Ti$_{2}$GeSi in P2$_{1}$/m was studied in DFT (r2SCAN), where its thermal expansion at 300 K (a) equals 6.9 ppm/K, its thermal expansion at 300 K (b) equals 8.9 ppm/K and its thermal expansion at 300 K (c) equals 11.4 ppm/K.
CuAu-ordered CuInS2 in P-4m2 was studied in DFT (r2SCAN), where its thermal expansion at 300 K (a) equals 9.0 ppm/K, its thermal expansion at 300 K (b) equals 9.0 ppm/K and its thermal expansion at 300 K (c) equals 9.0 ppm/K.